First-principles data

HSE06 gives LaSi3Ge2 (Imm2) a unit cell volume (Z = 2) of 233.6 Å³.